Computed values

1. monoclinic PdAu2Sn4 (C2/m): r2SCAN meta-GGA Im ε_inter at ħω = 0.5 eV 78, Im ε_inter at ħω = 0.75 eV 69, Im ε_inter at ħω = 1 eV 51, Im ε_inter at ħω = 1.25 eV 38, Im ε_inter at ħω = 1.5 eV 31, Im ε_inter at ħω = 2 eV 27
2. orthorhombic AgVSe2 (Pbcm): r2SCAN shifted to the HSE06 gap index of refraction along a at a wavelength of 589 nm 2.65, refractive index at 589 nm for light polarized along b 2.44, real part of the refractive index for E ∥ c at 589 nm 3.59
3. monoclinic FeTaTe3 (P2_1/m): HSE06 hybrid DFT calculated band gap 0.28 eV
4. monoclinic BaHfAs2O8 (C2/m), 16 GPa: r2SCAN+D3(BJ)-ATM frequency of the lowest Γ-point optical mode (negative values denote imaginary frequencies) -29.76 1/cm, mean electronic dielectric constant ε∞ 3.495, long-wavelength refractive index n∞ averaged over polarisation directions 1.870
5. tetragonal HfTiMoCu (P4mm), neutral vacancy on the Mo sublattice (V_Mo), 32-site supercell: r2SCAN meta-GGA (remark: doubtful: a label or description may not fit the structure that was computed) mean outward NN displacement Δr around the defect -0.020 Å
6. monoclinic Rb2KInBr4 (P2/m): r2SCAN meta-GGA shortest center-to-vertex distance in the In coordination polyhedron 3.344 Å, maximum distance from In to its first-shell neighbors 3.351 Å
7. orthorhombic NaCdPO4 (Pnma), at a temperature of 600 K: r2SCAN meta-GGA lattice thermal conductivity along the a axis within a single 100 nm grain 1.2 W m⁻¹ K⁻¹, κL ∥ b (within one 100 nm grain) 1.7 W m⁻¹ K⁻¹, lattice thermal conductivity κL of an individual 100 nm crystallite along the c axis 1.4 W m⁻¹ K⁻¹
8. HfNbAsP (P-6m2), on the lattice of HfZrAsP: rSCAN calculated band gap 0.00 eV
9. monoclinic Li4Sr3Ge2N6 (C2/m), conduction electrons: r2SCAN with spin–orbit coupling peak τ-scaled power factor σS²/τ at 300 K 9.8 ×10¹⁰ W/(m K² s), peak τ-scaled power factor σS²/τ at 600 K 28 ×10¹⁰ W/(m K² s), peak τ-scaled power factor σS²/τ at 900 K 44 ×10¹⁰ W/(m K² s)
10. orthorhombic HfFe2Si2 (Pbcm): r2SCAN meta-GGA N(EF) with SOC 0.48 per eV per atom, atomization energy per atom with SOC 5.44 eV per atom
11. AcSeCl (Pnma): r2SCAN+rVV10 hole eff. mass (c direction) 0.51 mₑ, hole effective mass along the b axis 1.6 mₑ, m*h,a 3.1 mₑ
12. rhombohedral V2AlC (R3m): HSE06 hybrid DFT (remark: doubtful: it includes the strain energy of another functional's geometry) total energy with respect to the P63/mmc structure 12.96 meV atom⁻¹